Calculated properties

When half-Heusler NbIrGe is calculated with TM, the conventional cell volume is 212.3 Å³, the number of atoms in the cell is 12 and the volume per atom is 17.69 Å³.
We ran PET-OMat-S (machine-learned potential) on calcium carbide-II and found that its conventional cell volume (12 atoms) is 194.8 Å³.
When Ag2In (P63/mmc) is calculated with PBEsol, the cell volume V is 112.7 Å³ and the number of atoms in the cell is 6.
When bismuth oxyselenide (I4/mmm, no. 139) is calculated with BLYP, the volume of the conventional unit cell is 203.1 Å³ and the number of atoms in the cell is 10.
When intermetallic ZrAuZn4 (P6/mmm, no. 191) is calculated with SevenNet-l3i5 (machine-learned potential), the conventional cell volume (Z = 1) is 97.62 Å³ and the volume per atom is 16.27 Å³.
When intermetallic AuInSn (Cm, no. 8) is calculated with MACE-MPA-0 (machine-learned potential), the conventional cell volume is 459.7 Å³ and the number of formula units Z is 6.
We ran PBE+U on inverse trirutile Cr2TeO6 and found that its cell volume (Z = 2) is 196.9 Å³.
We ran r2SCAN on Pb4S3Se (Pmmm) and found that its volume of the unit cell is 219.0 Å³ and its number of formula units Z is 1.
We ran vdW-DF-C09 on Ga2Te3 (R-3m) and found that its volume of the conventional unit cell (hexagonal axes, 15 atoms) is 402.5 Å³ and its volume per atom is 26.84 Å³.
When the rubidium silver niobium sulfide RbAg2NbS4 (I-42m, no. 121) is calculated with HSE06, the unit cell volume (16 atoms) is 420.2 Å³.
When KBiSTe (R3m, no. 160) is calculated with LDA, the unit cell volume (hexagonal axes, Z = 3) is 361.3 Å³ and the volume per atom is 30.10 Å³.
When intermetallic TaMo (Cmmm, no. 65) is calculated with PBE, the cell volume V (Z = 2) is 67.59 Å³ and the volume per atom is 16.90 Å³.
We ran MACE-MPA-0 (machine-learned potential) on ZrGeO4 (I41/amd) and found that its unit cell volume (24 atoms) is 293.1 Å³ and its volume per atom is 12.21 Å³.
We ran r2SCAN on the manganese nickel arsenide MnNiAs (P-62m, no. 189) and found that its unit cell volume (Z = 3) is 123.1 Å³ and its volume per atom is 13.68 Å³.
We ran PET-OMat-S (machine-learned potential) on TiTaGeSi3 (C2, no. 5) and found that its cell volume is 178.7 Å³ and its number of atoms in the cell is 12.
When aluminum nitride is calculated with MEAM (force field), the unit cell volume (4 atoms) is 41.76 Å³.
When AsP4TaO10 (Pc) is calculated with MACE-MPA-0 (machine-learned potential), the unit cell volume (32 atoms) is 484.0 Å³.
When Zn4SeS3 (Cm) is calculated with r2SCAN, the conventional cell volume (16 atoms) is 323.0 Å³.
When intermetallic Ba4Pt2AuZn (P-6m2, no. 187) is calculated with WC, the unit cell volume is 285.3 Å³ and the number of formula units Z is 1.
When In6Al5GaP10As2 (P1, no. 1) is calculated with PET-OMAD-S (machine-learned potential), the unit cell volume is 555.4 Å³, the number of formula units Z is 1 and the volume per atom is 23.14 Å³.
When Ca2PF (Pmmn, no. 59) is calculated with PBEsol+D3, the conventional cell volume (8 atoms) is 162.9 Å³.
We ran r2SCAN on intermetallic Na2Pd4Ga3 (Cmce, no. 64) and found that its cell volume is 613.8 Å³ and its number of atoms in the cell is 36.
We ran PET-MAD-S 1.6 (machine-learned potential) on intermetallic Ru3Al (Immm, no. 71) and found that its cell volume is 108.1 Å³ and its number of formula units Z is 2.
We ran PET-OMAD-S (machine-learned potential) on HfTeH2 (R3m) and found that its volume of the unit cell (hexagonal axes) is 158.9 Å³ and its number of atoms in the cell is 12.
When intermetallic Ta2V4FeIr (Pm, no. 6) is calculated with r2SCAN, the unit cell volume is 113.5 Å³, the number of formula units Z is 1 and the volume per atom is 14.19 Å³.
We ran rev-vdW-DF2 on the hafnium niobium sulfide Hf3NbS8 (R-3m, no. 166) and found that its unit cell volume (hexagonal axes, Z = 3) is 779.8 Å³.
When NbSi2C3 (P3m1, no. 156) is calculated with r2SCAN, the cell volume V is 139.9 Å³ and the number of formula units Z is 2.
We ran PBEsol on SnTe3 (P4/nmm) and found that its volume of the unit cell (8 atoms) is 248.4 Å³ and its volume per atom is 31.05 Å³.
We ran PBEsol on intermetallic MnRuAl (P4/nmm, no. 129) and found that its unit cell volume (6 atoms) is 73.58 Å³.
When the hafnium iron germanide Hf4Fe7Ge6 (Im-3m, no. 229) is calculated with r2SCAN, the unit cell volume is 498.4 Å³, the number of formula units Z is 2 and the volume per atom is 14.66 Å³.
We ran revPBE on the lead hafnium tantalum oxide Pb2HfTaO6 (P4/mmm, no. 123) and found that its unit cell volume is 142.5 Å³ and its number of atoms in the cell is 10.
We ran LDA on RuTe2 (Pa-3) and found that its unit cell volume is 255.9 Å³ and its number of atoms in the cell is 12.